Simulation summary

At the r²SCAN level, Fe3Mn (Fm-3m) shows an energy above the ground-state hull of 119 meV/atom, a cohesive energy of 4.19 eV/atom, a DOS(EF) of 0.85 per eV per atom, a band value of the electronic specific heat coefficient of 8.00 mJ/(mol K²) and a mass per unit volume of 7.37 g/cm³. At the r²SCAN level, Mg2PdAu (P4/mmm) shows an energy above the ground-state hull of 1 meV/atom, a cohesive energy of 3.40 eV/atom, a DOS(EF) of 0.30 per eV per atom, a band value of the electronic specific heat coefficient of 2.80 mJ/(mol K²), a mass per unit volume of 8.81 g/cm³ and a ΔEf with SOC of -0.669 eV/atom. According to PBEsol+DMFT, NiP2Si (Ima2) has a coefficient of the T-linear term in the electronic heat capacity of 6.316 mJ/(mol K²). At the r²SCAN+U level, Ag4F9Ni2 (C2/c) shows an energy above the ground-state hull of 64 meV/atom, a DOS(EF) of 0.47 per eV per atom, a band value of the electronic specific heat coefficient of 16.8 mJ/(mol K²) and a mass per unit volume of 5.68 g/cm³. At the r²SCAN level, ScSe2 (C2/m) shows a vib. entropy (50 K) of 9.9 J/(mol K), a vib. entropy (100 K) of 34.5 J/(mol K), a vib. entropy (200 K) of 75.0 J/(mol K), a vib. entropy (298 K) of 102.3 J/(mol K), a vib. entropy (600 K) of 153.0 J/(mol K) and a vib. entropy (1000 K) of 190.8 J/(mol K). According to r²SCAN, Sc2MgTiN (P4/mmm) has an energy above the ground-state hull of 62 meV/atom, a cohesive energy of 4.68 eV/atom, a DOS(EF) of 0.58 per eV per atom, a band value of the electronic specific heat coefficient of 6.80 mJ/(mol K²) and a mass per unit volume of 3.44 g/cm³. According to PBEsol+DMFT, YTi2As3 (I4/mmm) (on the lattice of YSc2As3) has a coefficient of the T-linear term in the electronic heat capacity of 19.104 mJ/(mol K²). According to r²SCAN, CuHfTi (I4mm) has an energy above the ground-state hull of 17 meV/atom, a cohesive energy of 5.10 eV/atom, a DOS(EF) of 0.49 per eV per atom, a band value of the electronic specific heat coefficient of 3.48 mJ/(mol K²), a mass per unit volume of 9.52 g/cm³ and a ΔEf with SOC of -0.120 eV/atom. At the r²SCAN level, CsTe2O6 (R-3m) shows a vib. entropy (50 K) of 26.1 J/(mol K), a vib. entropy (100 K) of 68.4 J/(mol K), a vib. entropy (200 K) of 147.6 J/(mol K), a vib. entropy (298 K) of 212.4 J/(mol K), a vib. entropy (600 K) of 349.2 J/(mol K) and a vib. entropy (1000 K) of 459.9 J/(mol K). At the PBEsol+DMFT level, Al6Ga2Mn (P-62m) (ordered P-62m structure with 67% unlike-atom pairs) (remark: not the ground state) shows a coefficient of the T-linear term in the electronic heat capacity of 9.603 mJ/(mol K²). At the r²SCAN level, Ca2SrZn4 (Immm) shows an energy above the ground-state hull of 28 meV/atom, a cohesive energy of 1.94 eV/atom, a DOS(EF) of 0.84 per eV per atom, a band value of the electronic specific heat coefficient of 13.79 mJ/(mol K²) and a mass per unit volume of 3.96 g/cm³. According to r²SCAN+rVV10, IrO6Pt2 (C2/m) has a heat capacity Cv at 50 K of 22.5 J/(mol K), a heat capacity Cv at 100 K of 53.1 J/(mol K), a heat capacity Cv at 200 K of 114.3 J/(mol K), a heat capacity Cv at 298 K of 157.5 J/(mol K), a heat capacity Cv at 600 K of 203.4 J/(mol K) and a heat capacity Cv at 1000 K of 216.9 J/(mol K). According to r²SCAN, CrIr6Mo (P4/mmm) has an energy above the ground-state hull of 9 meV/atom, a cohesive energy of 6.78 eV/atom, a DOS(EF) of 0.59 per eV per atom, a band value of the electronic specific heat coefficient of 11.04 mJ/(mol K²), a mass per unit volume of 19.09 g/cm³ and a ΔEf with SOC of -0.294 eV/atom. At the r²SCAN level, Al6Ga2La (P4/mmm) shows an energy above the ground-state hull of 59 meV/atom, a cohesive energy of 3.71 eV/atom, a DOS(EF) of 0.45 per eV per atom, a band value of the electronic specific heat coefficient of 9.54 mJ/(mol K²) and a mass per unit volume of 4.40 g/cm³. At the r²SCAN level, Cu4ScZn8 (I4/mmm) shows an energy above the ground-state hull of 0.0 meV/atom, a cohesive energy of 2.61 eV/atom, a DOS(EF) of 0.40 per eV per atom, a band value of the electronic specific heat coefficient of 12.3 mJ/(mol K²) and a mass per unit volume of 7.61 g/cm³. According to r²SCAN, Ni7B3 (P63mc) has an energy above the ground-state hull of 15 meV/atom, a cohesive energy of 5.37 eV/atom, a DOS(EF) of 0.48 per eV per atom, a band value of the electronic specific heat coefficient of 11.4 mJ/(mol K²) and a mass per unit volume of 8.23 g/cm³. At the r²SCAN level, N-Ta-Si glass (36 at.% Ta and 14 at.% Si, balance N) (remark: a learned potential made the glass) shows a phonon entropy at 300 K of 2.45 k_B per atom and a zero-point energy of 70.7 meV/atom. According to r²SCAN, harmonic, at constant volume, Mn2Ga3 (P4/m) has a constant-volume heat capacity at 298 K (r2SCAN, harmonic approximation) of 118.5 J/(mol K). According to r²SCAN+rVV10, PaHBr2 (R3m) has an energy above the ground-state hull of 0.0 meV/atom, a cohesive energy of 4.32 eV/atom, a DOS(EF) of 0.05 per eV per atom, a band value of the electronic specific heat coefficient of 0.44 mJ/(mol K²), a mass per unit volume of 7.00 g/cm³ and a ΔEf with SOC of -1.261 eV/atom. At the r²SCAN level, γ-AlTi (P4/mmm) shows a vib. entropy (50 K) of 1.4 J/(mol K), a vib. entropy (100 K) of 9.4 J/(mol K), a vib. entropy (200 K) of 30.2 J/(mol K), a vib. entropy (298 K) of 46.8 J/(mol K), a vib. entropy (600 K) of 79.4 J/(mol K) and a vib. entropy (1000 K) of 104.4 J/(mol K). When AlTi (δ) is measured, the standard entropy is 52.3 J/(mol K) (298 K). At the r²SCAN level, AuIrTi4 (P4/mmm) shows an energy above the ground-state hull of 30 meV/atom, a cohesive energy of 5.45 eV/atom, a DOS(EF) of 0.47 per eV per atom, a band value of the electronic specific heat coefficient of 6.72 mJ/(mol K²), a mass per unit volume of 9.94 g/cm³ and a ΔEf with SOC of -0.579 eV/atom. At the r²SCAN level, FeGa12Y4 (Im-3m) shows a vib. entropy (50 K) of 61 J/(mol K), a vib. entropy (100 K) of 216 J/(mol K), a vib. entropy (200 K) of 457 J/(mol K), a vib. entropy (298 K) of 615 J/(mol K), a vib. entropy (600 K) of 906 J/(mol K) and a vib. entropy (1000 K) of 1120 J/(mol K). According to r²SCAN, NiPaRh2 (P4/mmm) has an energy above the ground-state hull of 0.0 meV/atom, a cohesive energy of 6.29 eV/atom, a DOS(EF) of 0.70 per eV per atom, a band value of the electronic specific heat coefficient of 6.64 mJ/(mol K²), a mass per unit volume of 13.17 g/cm³ and a ΔEf with SOC of -0.840 eV/atom. According to r²SCAN, quasi-harmonic to first order, at constant pressure, with the electrons' part, if any, RbNaMgCl4 (Pnma) has a CP (r²SCAN, T = 300 K) of 170.1 J/(mol K).